Calculated properties

crystal & space group & case & method & vacancy-mediated F migration barrier (MLIP) [eV] \\
\hline
KBiF4 & No. 123 & ion: F, by: vacancy & the learned potential PET-MAD (on structures that it relaxed and DFT didn't) & 0.09 \\